compound	space group	theory	result
Sc$_{2}$O$_{3}$	R$\bar{3}$c, no. 167	r2SCAN+U	conventional cell volume (hexagonal axes) 350.1 Å³; number of atoms in the cell 30; volume per atom 11.67 Å³
Co2Ni2PtSi3	Pm	GGA-PBE	volume of the unit cell (Z = 1) 99.43 Å³; volume per atom 12.43 Å³
Bi$_{2}$ScAlO$_{6}$	R3, no. 146	r²SCAN	unit cell volume (hexagonal axes) 372.8 Å³; number of formula units Z 3; volume per atom 12.43 Å³
CsNiO2	I-42d	r2SCAN+U	volume of the unit cell 281.9 Å³; number of formula units Z 4; volume per atom 17.62 Å³
Mg$_{4}$RhCu	P4/mmm, no. 123	r2SCAN-L	conventional cell volume 101.8 Å³; number of atoms in the cell 6; volume per atom 16.96 Å³
Pt$_{3}$In	Cmmm, no. 65	r2SCAN-L	unit-cell volume 133.9 Å³; number of formula units Z 2
CuZrF$_{6}$	I4/m, no. 87	rev-vdW-DF2	unit cell volume 250.8 Å³; number of atoms in the cell 16
Cu$_{15}$Fe$_{3}$Sc$_{15}$GaAlTiO$_{38}$N	P3, no. 143	r2SCAN+U	volume of the conventional unit cell 915.0 Å³; number of formula units Z 1
wurtzite CuI	P63mc	HSE	cell volume (4 atoms) 113.3 Å³
SrCd$_{2}$Sb$_{2}$	P$\bar{3}$m1, no. 164	r2SCAN0	unit cell volume (5 atoms) 152.6 Å³
CaAl2P2	R-3m	r²SCAN	unit-cell volume (hexagonal axes, 15 atoms) 320.4 Å³
YPdCd	P$\bar{6}$2m, no. 189	GGA-PBEsol	volume of the conventional unit cell 188.1 Å³; number of formula units Z 3
Li$_{3}$AgBr$_{4}$	R$\bar{3}$m, no. 166	SevenNet-l3i5+D3(BJ) (machine-learned potential)	cell volume (hexagonal axes, 24 atoms) 498.7 Å³
Co2AlB2	Cmmm	r²SCAN	unit cell volume (10 atoms) 88.40 Å³
WMo3S2Se6	Cm	PET-MAD-S 1.6+D3(BJ) (machine-learned potential)	unit cell volume (24 atoms) 481.5 Å³
BeCd$_{3}$S$_{4}$	I$\bar{4}$2m, no. 121	GGA-PBEsol	unit cell volume 343.7 Å³; number of formula units Z 2
Ta5Mo2	R-3m	PET-OMAD-S (machine-learned potential)	unit-cell volume (hexagonal axes, 21 atoms) 354.8 Å³
rock-salt CdS	Fm$\bar{3}$m, no. 225	MACE-MPA-0 (machine-learned potential)	volume of the unit cell (Z = 4) 166.9 Å³
CoTi	Pm$\bar{3}$m, no. 221	GGA-PBEsol	unit cell volume (2 atoms) 25.24 Å³
Ca$_{2}$MgS$_{3}$	Immm, no. 71	MACE-MPA-0 (machine-learned potential)	conventional cell volume (12 atoms) 258.6 Å³
PbPtO2	Cmcm	r²SCAN	volume of the conventional unit cell 300.5 Å³; number of formula units Z 4; volume per atom 18.78 Å³
OsO$_{3}$	Pm$\bar{3}$m, no. 221	r²SCAN	conventional cell volume 51.88 Å³; number of atoms in the cell 4
Ca2Pt3Au3Al4	Cmmm	optB86b-vdW	conventional cell volume (24 atoms) 444.9 Å³
In3PAs2	Imm2	r²SCAN	unit cell volume 330.5 Å³; number of atoms in the cell 12